| compound | symmetry | functional | remark | net magnetic moment [μB/formula unit] |
|---|---|---|---|---|
| NiCo6Fe2Sc3 | #166 | EV93 | another spin order may be lower | 11.3 |
| NiFePt2Ca4N2 | #139 | EV93 | another spin order may be lower | 1.91 |
| V2NiBa3O9 | #194 | r2SCAN meta-GGA | another spin order may be lower | 2.00 |
| WCrScO6 | #150 | r2SCAN meta-GGA | another spin order may be lower | 3.00 |